DFT results

- ThCo2Si2 in I4/mmm: r2SCAN unit cell volume 156.5 Å³, number of formula units Z 2
- InVC₂ in R3m, No. 160: PET-OMAD-S (machine-learned potential) unit cell volume (hexagonal axes) 163.4 Å³, number of atoms in the cell 12
- MgTi₃Ir₄ in R-3m, No. 166: PBEsol conventional cell volume (hexagonal axes, 24 atoms) 350.7 Å³, volume per atom 14.61 Å³
- CaRhH6 in R-3m: r2SCAN unit-cell volume (hexagonal axes) 204.0 Å³, number of formula units Z 3